Calculated properties

crystal; symmetry; theory; result
ZrIr2Ni; P4/mmm; DFT-PBEsol; cell volume (Z = 1) 57.84 Å³
Li4OCl2; I4/mmm; DFT-r2SCAN; conventional cell volume (Z = 2) 184.7 Å³